Computed values

Crystal	Symmetry	Functional	Bulk modulus [GPa]
V3Mn	P4/mmm, #123	GGA-PBEsol	228
WTc3C2	P-6m2, #187	r2SCAN meta-GGA	358
Ag3Sn	Pm-3m, #221	r2SCAN meta-GGA	88
BaSr5O6	C2/m	r2SCAN meta-GGA	89